r2SCAN predicts that Nb8Ca7O24 (Pm, #6) (wavelength: 633, thickness: 10) has a difference in reflectivity between polarization directions at a wavelength of 633 nm of 15 points, a spectrally averaged (400–700 nm) volume-normalised absorption of a small nanosphere in water of 5.0 μm² per μm³, a spectrally averaged (700–1350 nm) volume-normalised absorption of a small nanosphere in water of 40.2 μm² per μm³ and a ⟨ε2^inter⟩ (λ = 800–2500 nm) of 2.0.
r2SCAN predicts that ReBiO4 (Cmcm, #63) has a difference in reflectivity between polarization directions at a wavelength of 633 nm of 30 points, a ⟨ε2^inter⟩ (λ = 800–2500 nm) of 7.2, a spectrally averaged (700–1350 nm) volume-normalised absorption of a small nanosphere in water of 16.09 μm² per μm³ and a spectrally averaged (400–700 nm) volume-normalised absorption of a small nanosphere in water of 23.1 μm² per μm³.
r2SCAN gives TiMgON (P4/mmm, #123) a difference in reflectivity between polarization directions at a wavelength of 633 nm of 77 points, a ⟨ε2^inter⟩ (λ = 800–2500 nm) of 8.8, a spectrally averaged (700–1350 nm) volume-normalised absorption of a small nanosphere in water of 13.0 μm² per μm³ and a spectrally averaged (400–700 nm) volume-normalised absorption of a small nanosphere in water of 32.1 μm² per μm³.
r2SCAN predicts that WIrO6 (P2_1/c, #14) has a difference in reflectivity between polarization directions at a wavelength of 633 nm of 13 points, a ⟨ε2^inter⟩ (λ = 800–2500 nm) of 23.8, a spectrally averaged (700–1350 nm) volume-normalised absorption of a small nanosphere in water of 18.7 μm² per μm³ and a spectrally averaged (400–700 nm) volume-normalised absorption of a small nanosphere in water of 19.0 μm² per μm³.